Computed values

Bi3In3S8 (R-3m) was studied in r2SCAN+rVV10, where its imaginary part of the dielectric constant due to interband transitions at 0.5 eV equals 5.7, its imaginary part of the dielectric constant due to interband transitions at 0.75 eV equals 4.0, its imaginary part of the dielectric constant due to interband transitions at 1 eV equals 1.9, its imaginary part of the dielectric constant due to interband transitions at 1.25 eV equals 3.3, its imaginary part of the dielectric constant due to interband transitions at 1.5 eV equals 2.8 and its imaginary part of the dielectric constant due to interband transitions at 2 eV equals 4.1. La₂Ir₅Zn₅ (No. 47) was studied in r2SCAN meta-GGA, where its imaginary part of the dielectric constant due to interband transitions at 3 eV equals 11 and its imaginary part of the dielectric constant due to interband transitions at 5 eV equals 7.1. Ti₈Ge₂C₃N₃ (No. 164) was studied in r2SCAN meta-GGA, where its imaginary part of the dielectric constant due to interband transitions at 3 eV equals 12 and its imaginary part of the dielectric constant due to interband transitions at 5 eV equals 9.9. Within r2SCAN meta-GGA, Sc₄SiPSe₂ (No. 10) is found to have an imaginary part of the dielectric constant due to interband transitions at 3 eV of 9.1 and an imaginary part of the dielectric constant due to interband transitions at 5 eV of 8.7.